At the RPBE level, LaPd2Si2 (space group I4/mmm) shows a unit-cell volume (10 atoms) of 189.5 Å³.

According to DFT-PBE, In2BAlN4 (space group Pm) has a unit-cell volume (8 atoms) of 96.66 Å³.

At the PET-MAD-S 1.6 (machine-learned potential) level, TiPtAl (space group P63/mmc) shows a unit-cell volume (6 atoms) of 91.33 Å³ and a volume per atom of 15.22 Å³.

At the DFT (r2SCAN) level, Ag(OH)F (space group P2_12_12_1) shows a unit-cell volume (16 atoms) of 174.2 Å³.